First-principles data

Compound; Symmetry; System; Method; Paramagnetic gap from the DMFT optics calculation [eV]; 5000 nm optical reflectivity within DMFT [%]; α_DMFT(λ = 5000 nm) [per μm]; DMFT optical spectral weight below 0.5 eV relative to band theory [%]; α_sol (flat surface, DMFT) [%]; Light transmittance τv (metal film, thickness 10 nm, DMFT) [%]
TlNi2O4; Fd-3m; double counting: following, bands: r2scan, kelvin: 600, wavelength: 5000; r2SCAN+DMFT at 600 K with no U on the anions; 0.0; 75; 16.3; 40; 69; 49